First-principles data

When Hg4OF6 (space group P63mc) is calculated with r2SCAN, the vibrational free energy at 50 K is 34 meV per atom, the vibrational free energy at 100 K is 29 meV per atom, the vibrational free energy at 200 K is 7 meV per atom, the vibrational free energy at 298 K is -24 meV per atom, the vibrational free energy at 600 K is -163 meV per atom and the vibrational free energy at 1000 K is -406 meV per atom.
When defect chalcopyrite CdIn2Te4 is calculated with r2SCAN+rVV10, the vibrational free energy at 50 K is 18 meV per atom, the vibrational free energy at 100 K is 9 meV per atom, the vibrational free energy at 200 K is -22 meV per atom, the vibrational free energy at 298 K is -64 meV per atom, the vibrational free energy at 600 K is -240 meV per atom and the vibrational free energy at 1000 K is -532 meV per atom.
When MgZrRhAl (space group F-43m) is calculated with r2SCAN, the vibrational free energy at 50 K is 40 meV per atom, the vibrational free energy at 100 K is 37 meV per atom, the vibrational free energy at 200 K is 23 meV per atom, the vibrational free energy at 298 K is -1 meV per atom, the vibrational free energy at 600 K is -117 meV per atom and the vibrational free energy at 1000 K is -330 meV per atom.
When W3MoTe2Se6 (space group P-6m2) is calculated with r2SCAN+rVV10, the vibrational free energy at 50 K is 33 meV per atom, the vibrational free energy at 100 K is 30 meV per atom, the vibrational free energy at 200 K is 13 meV per atom, the vibrational free energy at 298 K is -15 meV per atom, the vibrational free energy at 600 K is -144 meV per atom and the vibrational free energy at 1000 K is -373 meV per atom.
We ran r2SCAN on NASICON-type CaHf4(PO4)6 and found that its vibrational free energy at 50 K is 90 meV per atom, its vibrational free energy at 100 K is 88 meV per atom, its vibrational free energy at 200 K is 79 meV per atom, its vibrational free energy at 298 K is 64 meV per atom, its vibrational free energy at 600 K is -14 meV per atom and its vibrational free energy at 1000 K is -169 meV per atom.
When MgSn2Se4 (space group C2/m) is calculated with r2SCAN+rVV10, the vibrational free energy at 50 K is 22 meV per atom, the vibrational free energy at 100 K is 16 meV per atom, the vibrational free energy at 200 K is -10 meV per atom, the vibrational free energy at 298 K is -48 meV per atom, the vibrational free energy at 600 K is -208 meV per atom and the vibrational free energy at 1000 K is -479 meV per atom.
When Ru2ZrGe (space group Fm-3m) is calculated with r2SCAN, the vibrational free energy at 50 K is 34 meV per atom, the vibrational free energy at 100 K is 31 meV per atom, the vibrational free energy at 200 K is 16 meV per atom, the vibrational free energy at 298 K is -10 meV per atom, the vibrational free energy at 600 K is -133 meV per atom and the vibrational free energy at 1000 K is -355 meV per atom.
When RbMoO(PO4)Cl (space group P4/nmm) is calculated with r2SCAN+U, the vibrational free energy at 50 K is 73 meV per atom, the vibrational free energy at 100 K is 70 meV per atom, the vibrational free energy at 200 K is 57 meV per atom, the vibrational free energy at 298 K is 36 meV per atom, the vibrational free energy at 600 K is -63 meV per atom and the vibrational free energy at 1000 K is -248 meV per atom.
We ran r2SCAN on Sr2Ti7O16 (space group R-3) and found that its vibrational free energy at 50 K is 70 meV per atom, its vibrational free energy at 100 K is 69 meV per atom, its vibrational free energy at 200 K is 62 meV per atom, its vibrational free energy at 298 K is 48 meV per atom, its vibrational free energy at 600 K is -30 meV per atom and its vibrational free energy at 1000 K is -189 meV per atom.
When GdCu4Ag (space group F-43m) is calculated with r2SCAN, the vibrational free energy at 50 K is 25 meV per atom, the vibrational free energy at 100 K is 21 meV per atom, the vibrational free energy at 200 K is -1 meV per atom, the vibrational free energy at 298 K is -35 meV per atom, the vibrational free energy at 600 K is -181 meV per atom and the vibrational free energy at 1000 K is -434 meV per atom.
When Cu2MgF6 (space group Pnnm) is calculated with r2SCAN, the vibrational free energy at 50 K is 53 meV per atom, the vibrational free energy at 100 K is 51 meV per atom, the vibrational free energy at 200 K is 40 meV per atom, the vibrational free energy at 298 K is 20 meV per atom, the vibrational free energy at 600 K is -79 meV per atom and the vibrational free energy at 1000 K is -267 meV per atom.
When Zr3Ti2Ga3 (space group P63/mcm) is calculated with r2SCAN, the vibrational free energy at 50 K is 31 meV per atom, the vibrational free energy at 100 K is 28 meV per atom, the vibrational free energy at 200 K is 11 meV per atom, the vibrational free energy at 298 K is -17 meV per atom, the vibrational free energy at 600 K is -147 meV per atom and the vibrational free energy at 1000 K is -378 meV per atom.
When KNaNbOF5 (space group P4/nmm) is calculated with r2SCAN, the vibrational free energy at 50 K is 48 meV per atom, the vibrational free energy at 100 K is 45 meV per atom, the vibrational free energy at 200 K is 29 meV per atom, the vibrational free energy at 298 K is 4 meV per atom, the vibrational free energy at 600 K is -112 meV per atom and the vibrational free energy at 1000 K is -323 meV per atom.
When Er3Al2 (space group P42/mnm) is calculated with r2SCAN, the vibrational free energy at 50 K is 25 meV per atom, the vibrational free energy at 100 K is 19 meV per atom, the vibrational free energy at 200 K is -5 meV per atom, the vibrational free energy at 298 K is -41 meV per atom, the vibrational free energy at 600 K is -193 meV per atom and the vibrational free energy at 1000 K is -455 meV per atom.
We ran r2SCAN on τ-MnAl and found that its vibrational free energy at 50 K is 45 meV per atom, its vibrational free energy at 100 K is 43 meV per atom, its vibrational free energy at 200 K is 33 meV per atom, its vibrational free energy at 298 K is 12 meV per atom, its vibrational free energy at 600 K is -91 meV per atom and its vibrational free energy at 1000 K is -285 meV per atom.
When WMoSe4 (space group P-6m2) is calculated with r2SCAN+rVV10, the vibrational free energy at 50 K is 36 meV per atom, the vibrational free energy at 100 K is 34 meV per atom, the vibrational free energy at 200 K is 18 meV per atom, the vibrational free energy at 298 K is -8 meV per atom, the vibrational free energy at 600 K is -129 meV per atom and the vibrational free energy at 1000 K is -349 meV per atom.
We ran r2SCAN on triclinic KGdMo2O8 and found that its vibrational free energy at 50 K is 67 meV per atom, its vibrational free energy at 100 K is 64 meV per atom, its vibrational free energy at 200 K is 52 meV per atom, its vibrational free energy at 298 K is 33 meV per atom, its vibrational free energy at 600 K is -64 meV per atom and its vibrational free energy at 1000 K is -246 meV per atom.
When α-Cu3V2O8 (space group P-1) is calculated with r2SCAN, the vibrational free energy at 50 K is 70 meV per atom, the vibrational free energy at 100 K is 69 meV per atom, the vibrational free energy at 200 K is 59 meV per atom, the vibrational free energy at 298 K is 41 meV per atom, the vibrational free energy at 600 K is -47 meV per atom and the vibrational free energy at 1000 K is -218 meV per atom.
We ran r2SCAN+rVV10 on KHgI3 (space group Pna21) and found that its vibrational free energy at 50 K is 9 meV per atom, its vibrational free energy at 100 K is -4 meV per atom, its vibrational free energy at 200 K is -46 meV per atom, its vibrational free energy at 298 K is -100 meV per atom, its vibrational free energy at 600 K is -310 meV per atom and its vibrational free energy at 1000 K is -649 meV per atom.
When TeSe3O (space group P1) is calculated with r2SCAN+rVV10, the vibrational free energy at 50 K is 33 meV per atom, the vibrational free energy at 100 K is 27 meV per atom, the vibrational free energy at 200 K is 3 meV per atom, the vibrational free energy at 298 K is -31 meV per atom, the vibrational free energy at 600 K is -176 meV per atom and the vibrational free energy at 1000 K is -428 meV per atom.
When B1 RbH is calculated with r2SCAN+rVV10, the vibrational free energy at 50 K is 59 meV per atom, the vibrational free energy at 100 K is 53 meV per atom, the vibrational free energy at 200 K is 32 meV per atom, the vibrational free energy at 298 K is 4 meV per atom, the vibrational free energy at 600 K is -118 meV per atom and the vibrational free energy at 1000 K is -336 meV per atom.
We ran r2SCAN on CuMn4AlSe8 (space group F-43m) and found that its vibrational free energy at 50 K is 28 meV per atom, its vibrational free energy at 100 K is 24 meV per atom, its vibrational free energy at 200 K is 3 meV per atom, its vibrational free energy at 298 K is -29 meV per atom, its vibrational free energy at 600 K is -171 meV per atom and its vibrational free energy at 1000 K is -418 meV per atom.
We ran r2SCAN on BiNbO4 (space group Pnna) and found that its vibrational free energy at 50 K is 61 meV per atom, its vibrational free energy at 100 K is 59 meV per atom, its vibrational free energy at 200 K is 47 meV per atom, its vibrational free energy at 298 K is 27 meV per atom, its vibrational free energy at 600 K is -70 meV per atom and its vibrational free energy at 1000 K is -255 meV per atom.
We ran r2SCAN on Y2CuAuO4 (space group P-6m2) and found that its vibrational free energy at 50 K is 54 meV per atom, its vibrational free energy at 100 K is 50 meV per atom, its vibrational free energy at 200 K is 36 meV per atom, its vibrational free energy at 298 K is 13 meV per atom, its vibrational free energy at 600 K is -96 meV per atom and its vibrational free energy at 1000 K is -296 meV per atom.
When Rb2Mn3S4 (space group Ibam) is calculated with r2SCAN+rVV10, the vibrational free energy at 50 K is 32 meV per atom, the vibrational free energy at 100 K is 28 meV per atom, the vibrational free energy at 200 K is 7 meV per atom, the vibrational free energy at 298 K is -23 meV per atom, the vibrational free energy at 600 K is -160 meV per atom and the vibrational free energy at 1000 K is -401 meV per atom.
When Mg (space group Im-3m) is calculated with r2SCAN, the vibrational free energy at 50 K is 32 meV per atom, the vibrational free energy at 100 K is 29 meV per atom, the vibrational free energy at 200 K is 11 meV per atom, the vibrational free energy at 298 K is -18 meV per atom, the vibrational free energy at 600 K is -148 meV per atom and the vibrational free energy at 1000 K is -380 meV per atom.
We ran r2SCAN+U on ScGa2MoO6 (space group C2/c) and found that its vibrational free energy at 50 K is 71 meV per atom, its vibrational free energy at 100 K is 70 meV per atom, its vibrational free energy at 200 K is 62 meV per atom, its vibrational free energy at 298 K is 48 meV per atom, its vibrational free energy at 600 K is -32 meV per atom and its vibrational free energy at 1000 K is -192 meV per atom.
We ran r2SCAN+rVV10 on C9H6N12S4Zn4 (space group R3m) and found that its vibrational free energy at 50 K is 147 meV per atom, its vibrational free energy at 100 K is 145 meV per atom, its vibrational free energy at 200 K is 136 meV per atom, its vibrational free energy at 298 K is 122 meV per atom, its vibrational free energy at 600 K is 51 meV per atom and its vibrational free energy at 1000 K is -86 meV per atom.
When TaMnCoGa (space group F-43m) is calculated with r2SCAN, the vibrational free energy at 50 K is 39 meV per atom, the vibrational free energy at 100 K is 37 meV per atom, the vibrational free energy at 200 K is 24 meV per atom, the vibrational free energy at 298 K is 1 meV per atom, the vibrational free energy at 600 K is -113 meV per atom and the vibrational free energy at 1000 K is -322 meV per atom.
When AgMn2InSe4 (space group I-42m) is calculated with r2SCAN+rVV10, the vibrational free energy at 50 K is 24 meV per atom, the vibrational free energy at 100 K is 18 meV per atom, the vibrational free energy at 200 K is -8 meV per atom, the vibrational free energy at 298 K is -45 meV per atom, the vibrational free energy at 600 K is -203 meV per atom and the vibrational free energy at 1000 K is -471 meV per atom.
When MoO3 (space group P63) is calculated with r2SCAN, the vibrational free energy at 50 K is 77 meV per atom, the vibrational free energy at 100 K is 75 meV per atom, the vibrational free energy at 200 K is 67 meV per atom, the vibrational free energy at 298 K is 52 meV per atom, the vibrational free energy at 600 K is -28 meV per atom and the vibrational free energy at 1000 K is -187 meV per atom.
When MgF2 (space group I41/amd) is calculated with r2SCAN, the vibrational free energy at 50 K is 60 meV per atom, the vibrational free energy at 100 K is 59 meV per atom, the vibrational free energy at 200 K is 51 meV per atom, the vibrational free energy at 298 K is 34 meV per atom, the vibrational free energy at 600 K is -53 meV per atom and the vibrational free energy at 1000 K is -225 meV per atom.